| Formula | Space group | Theory | Enthalpy of formation [eV per atom] |
|---|---|---|---|
| Cs₂Mo₇O₂₂ | C2/c | DFT-r2SCAN | -2.14 |